crystal	symmetry	system	method	remark	result
V$_5$O$_{12}$	#5	-	r2SCAN+U shifted to the HSE06 gap	-	index of refraction at 589 nm along a principal axis tilted 28° from a 2.15; refractive index at 589 nm for light polarized along b 2.24; n(589 nm) at 48° from c 2.29
GaS(0001) (P6$_3$/mmc)/BeS(110) (F$\bar{4}$3m) heterointerface, fit 2	-	-	r2SCAN+rVV10 with HSE06 band edges	-	hole barrier from GaS into BeS 1.10 eV; electron barrier from BeS into GaS -0.705 eV
ZnCdSe (Zn content 37.5%)–Zn$_{0.25}$Cd$_{0.1875}$Mg$_{0.5625}$Se heterointerface grown on InP(001)	-	-	HSE06+SOC	-	electron barrier from Zn$_{0.375}$Cd$_{0.625}$Se into Zn$_{0.25}$Cd$_{0.1875}$Mg$_{0.5625}$Se 0.618 eV; hole barrier from Zn$_{0.375}$Cd$_{0.625}$Se into Zn$_{0.25}$Cd$_{0.1875}$Mg$_{0.5625}$Se 0.462 eV; calculated bandgap of Zn$_{0.375}$Cd$_{0.625}$Se 1.62 eV; calculated bandgap of Zn$_{0.25}$Cd$_{0.1875}$Mg$_{0.5625}$Se 2.70 eV
Ba$_3$Sc$_2$MoO$_9$	#164	-	HSE06 hybrid DFT	-	calculated lowest direct bandgap 3.26 eV; calculated E$_g$^SOC 3.15 eV
amorphous Al$_3$NO$_3$	-	fluorine incorporated on the oxygen site, site-averaged	HSE06 hybrid DFT	this method failed its lab check in oxides; a learned potential made the glass; often metastable	transition level ε(0/+) measured from the VBM 4.34 eV; transition level ε(0/+) measured down from the CBM 0.23 eV
C49-TiSi$_2$	-	isolated Pt impurity	r2SCAN meta-GGA	it replaces Si	enthalpy of dissolution per solute atom at saturation 0.64 eV; solute relaxation volume 2.8 Å³ per solute atom
PtPTe	#60	-	r2SCAN+rVV10 shifted to the HSE06 gap	-	zero-frequency electronic refractive index 3.54; electronic contribution to the dielectric constant 12.5; optical constant n at 589 nm 4.53; long-wavelength refractive-index anisotropy 0.495; 589 nm birefringence 0.070; threshold energy for direct absorption of 1 per micrometer 2.07 eV
ScPd5Zn2	I4/mmm	-	r2SCAN meta-GGA	-	electronic density of states at the Fermi level N(E$_F$) 0.37 per eV per atom
WNi	P21/m	-	r2SCAN meta-GGA	-	bulk modulus B$_0$ 283 GPa
sapphire (Al$_2$O$_3$)	-	magnesium incorporated on the aluminum sublattice complexed with nitrogen incorporated on the oxygen sublattice	HSE06 hybrid DFT	Mg_Al–N_O(+4) can rearrange into a lower defect; Mg_Al–N_O(+4) may not be converged; N_O(+4) may not be converged	binding energy E$_b$ (E$_F$ at the VBM, energy cost of separating the pair) 1.68 eV
IrRhZnAl	#216	-2.4% isotropic strain within the (110) plane	r2SCAN meta-GGA	without LO-TO splitting	highest phonon wavenumber at q = 0 (without LO–TO splitting) 359 cm-1
WNbSe$_4$	#187	-	r2SCAN+D3(BJ)	-	formation energy per atom -0.78 eV per atom